Simulation summary

r2SCAN predicts that Ni4TiZn3 (Pmma) has an occupation n_3d per Ti atom of 3.1, a band center ε_3d − EF of occupied Ti states of -2.44 eV, an occupation n_3d per Ni atom of 9.0, a band center ε_3d − EF of occupied Ni states of -2.05 eV, an occupation n_3d per Zn atom of 10 and a band center ε_3d − EF of occupied Zn states of -7.45 eV.
r2SCAN predicts that IrSc2Y (Pnma) has an occupation n_4d per Y atom of 2.2, a band center ε_4d − EF of occupied Y states of -1.78 eV, an occupation n_3d per Sc atom of 1.7, a band center ε_3d − EF of occupied Sc states of -1.71 eV, an occupation n_5d per Ir atom of 8.1 and a band center ε_5d − EF of occupied Ir states of -3.05 eV.
r2SCAN predicts that Co3Ge4Zr2 (Cmce) has an occupation n_4p per Ge atom of 2.9 and a band center ε_4p − EF of occupied Ge states of -3.91 eV.
r2SCAN gives BIrRu2Zr (P4/mmm) an occupation n_2p per B atom of 2.5 and a band center ε_2p − EF of occupied B states of -5.06 eV.